formula, space group, system, functional, result, expt.
Cu2CoI4, P-42m, transition: Néel, r2SCAN+U+rVV10 fit to orders, Curie-Weiss temperature from energy mapping -47 K; spin-wave bandwidth from exchange constants fitted to magnetic orderings 5 meV, -
rhombohedral As1 Li1 Mn1, R-3m, transition: Néel, r2SCAN fit to orders, Curie-Weiss temperature from energy mapping -2041 K; spin-wave bandwidth from exchange constants fitted to magnetic orderings 48 meV, -
VO2, Pca21, -, r2SCAN+U fit to orders, Curie-Weiss temperature from energy mapping 323 K; spin wave stiffness coefficient from exchange constants fitted to spin configurations 331 meV Å², "VO2 (rutile, P42/mnm): Curie-Weiss temperature -720 K (magnetic susceptibility)"
Li2MnOSe, I4/mmm, transition: Néel, r2SCAN fit to orders, Curie-Weiss temperature from energy mapping -585 K; spin-wave bandwidth from exchange constants fitted to magnetic orderings 37 meV; magnon velocity from energy mapping 14.3 km s⁻¹, -
hexagonal molybdenum(III) chloride (MoCl3), P6_3/mcm, transition: Néel, r2SCAN+U+rVV10 fit to orders, Curie-Weiss temperature from energy mapping -763 K; spin-wave bandwidth from exchange constants fitted to magnetic orderings 117 meV; magnon velocity from energy mapping 54.7 km s⁻¹, -
cubic Cr1 Mn3 O6, Ia-3, transition: Néel, r2SCAN fit to orders, Curie-Weiss temperature from energy mapping -23 K, -
CrSbO4, I41md, transition: Néel, r2SCAN+U fit to orders, Curie-Weiss temperature from energy mapping -43 K, -
tetragonal F1 Mn1 P1 Sr1, P4/nmm, transition: Néel, r2SCAN fit to orders, Curie-Weiss temperature from energy mapping -2723 K, -
cubic O4 Ti1 V2, Fd-3m, transition: Néel, r2SCAN+U fit to orders, Curie-Weiss temperature from energy mapping -1216 K; spin-wave bandwidth from exchange constants fitted to magnetic orderings 134 meV, -
orthorhombic Mn3 S2 Se1, Immm, transition: Néel, r2SCAN fit to orders, Curie-Weiss temperature from energy mapping -552 K, -
rhombohedral Mn3 O6 W1, R3, transition: Curie, r2SCAN+U fit to orders, Curie-Weiss temperature from energy mapping -179 K, -
monoclinic F6 Na2 Ni1 Pd1, Pc, transition: Néel, r2SCAN+U fit to orders, Curie-Weiss temperature from energy mapping -334 K, -
monoclinic Co1 Cr1 F6, P2_1/c, transition: Néel, r2SCAN+U fit to orders, Curie-Weiss temperature from energy mapping -364 K; spin-wave bandwidth from exchange constants fitted to magnetic orderings 62 meV; magnon velocity from energy mapping 11.7 km s⁻¹, -
monoclinic Li2 Mn1 Ni1 O4, P2, transition: Curie, r2SCAN+U fit to orders, Curie-Weiss temperature from energy mapping 124 K, -